Crystal	Symmetry	Method	Result
NaLiTa₂Se₆	R3	GGA-PBE	unit cell volume (hexagonal axes) 712.1 Å³; number of formula units Z 3
HfTiMoCu	P4mm	PET-OMat-S (machine-learned potential)	unit-cell volume 66.16 Å³; number of formula units Z 1
Lu₃Os₄Si₁₃	Pm3̄n	r²SCAN	unit cell volume (Z = 2) 662.8 Å³
Re5Ag3	Cmm2	r²SCAN	volume of the conventional unit cell 251.5 Å³; number of formula units Z 2
MnHf₃Se₇	C2/m	r2SCAN+rVV10	conventional cell volume 1065 Å³; number of atoms in the cell 44; volume per atom 24.20 Å³
zinc-blende CdSe	F-43m	GGA-PBEsol	cell volume (8 atoms) 225.9 Å³
Zr₃Ti₃Ge₂P	P6̄2m	GGA-PBEsol	conventional cell volume (9 atoms) 153.5 Å³
Na₂MnGe₂Se₆	I4/mcm	rVV10	volume of the conventional unit cell (Z = 4) 1174 Å³; volume per atom 26.69 Å³
HoAgSe2	P212121	r²SCAN	unit cell volume (Z = 4) 393.0 Å³
TiReGe	P6̄2m	r²SCAN	volume of the unit cell 135.1 Å³; number of atoms in the cell 9; volume per atom 15.01 Å³
BaAl₂TiO₆	R32	rigid-ion Morse (force field)	unit cell volume (hexagonal axes) 335.8 Å³; number of atoms in the cell 30
V₃Ge₂Si₄	C222	r²SCAN	conventional cell volume (Z = 2) 236.3 Å³
LiCa2IO6	R-3	r²SCAN	unit-cell volume (hexagonal axes) 348.6 Å³; number of atoms in the cell 30
CoSb2O6	P42/mnm	PBE+U	unit-cell volume 210.4 Å³; number of formula units Z 2
ordered Na₀.₅Li₀.₅AsSe₂	Pc	r2SCAN+rVV10	unit cell volume 381.6 Å³; number of atoms in the cell 16
TaTiO₄	Cmmm	GGA-PBE	unit cell volume 136.7 Å³; number of formula units Z 2; volume per atom 11.39 Å³